Simulation summary

Formula, Method, Interfacial separation energy per unit area [J m⁻²], Minimum atom–atom separation across the interface [Å], Interface dipole Δ [eV]
P-4m2 Si3Ge(112) [diamond structure (110)]/F-43m GaAs(110) interface, r2SCAN+rVV10, 2.35, 2.39, 0.22